First-principles data

When TmNi10Si2 (space group P4/nmm) is calculated with r²SCAN, the bare Drude plasma energy is 3.05 eV, the smallest eigenvalue of the unscreened plasma frequency tensor is 2.79 eV, the lowest volume plasmon energy E_p is 16.60 eV, the −ε′/ε″ (633 nm) is 0.25, the α_s (opaque sample) is 36 % and the visible light transmittance of a 10 nm film is 20 %.
We ran r2SCAN+rVV10 on C14H32Br6P2Se (space group P-1) and found that its convex hull distance ΔE_hull is 25 meV atom⁻¹, its E_coh is 3.89 eV atom⁻¹ and its ρ_calc is 2.24 g/cm^3.
We ran GGA-PBEsol on Ruddlesden-Popper Sr2HfO4 (space group I4/mmm) and found that its bulk modulus B_0 is 134 GPa.
We ran r²SCAN on Ba₁₄SrPd (space group No. 38) and found that its Pd quadrupolar coupling constant C_Q (absolute value) is 45.0 MHz and its highest pure quadrupole resonance frequency of palladium is 12.1 MHz.
When Ba3Mn2Ta2O12 (space group Pn-3m) is calculated with r2SCAN+U, the formation energy per atom is -2.8 eV atom⁻¹.
When TaNb₂Mo₂ (space group No. 139) is calculated with r²SCAN, the calculated energy gap is 0.0 eV.
When FeVO₃ (space group No. 14) is calculated with r2SCAN+U, the elastic stiffness C44 is 82.6 GPa, the elastic stiffness C55 is 40.8 GPa, the elastic stiffness C66 is 51.4 GPa, the elastic stiffness C15 is 31.5 GPa, the elastic stiffness C25 is 5.5 GPa and the elastic stiffness C35 is -4.3 GPa.
When Sr₂SnS₅ (space group No. 18) is calculated with r2SCAN shifted to the HSE06 gap, the index of refraction for a-polarized light (589 nm) is 2.66, the index of refraction along b at a wavelength of 589 nm is 2.72 and the index of refraction along c at a wavelength of 589 nm is 2.59.
When Ag₂BeSnSe₄ (space group No. 82) is calculated with r²SCAN, the NLO coefficient d_powder is 85.2 pm/V, the maximum second-order NLO coefficient d for co-polarized fundamental and SH waves is 116 pm/V and the Miller's rule coefficient Δ is 0.221 pm/V.
We ran HSE06 on Sc4CSeS2 (space group P2/m) and found that its calculated energy gap is 0.0 eV.
We ran r²SCAN on CuPO₃ (space group No. 19) and found that its bulk modulus B_0 is 13 GPa.
We ran r2SCAN+rVV10 on Ag₄HfSe₄ (space group No. 121) and found that its band gap pressure coefficient is 32.9 meV/GPa, its calculated V(dE_g/dV) is -1.58 eV, its calculated V(∂E_g^dir/∂V) is -1.29 eV and its incompressibility K is 48.1 GPa.